formula; symmetry; system; method; result; observed
BCaGaO4; Ccc2, no. 37; lanthanum-for-calcium substitution (La_Ca); r2SCAN with HSE06 band edges; "charge-state transition level (1+/1-) referenced to the VBM 4.96 eV; charge-state transition level (1+/1-) under the CBM 0.90 eV"; -
Hg2MgTe4Zn; R3m, no. 160; -; MACE-MPA-0 (machine-learned potential); bulk modulus 36 GPa; -
rhombohedral graphite (C); R-3m; +2% uniaxial strain along [0001]; TASK; "spectral reflectance at 589 nm 25.68 %; refractive index at 589 nm 2.414; extinction coefficient at 589 nm 1.156; refractive index at 193 nm 0.814; extinction coefficient at 193 nm 0.883"; unstrained C (diamond, Fd-3m): refractive index 2.417 (visible light)
film of cubic NiMnSb(111) on trigonal BaMg2P2(0001); -; -; r2SCAN+rVV10; "shortest interfacial contact distance 2.49 angstrom; interface dipole Δ 0.22 eV"; -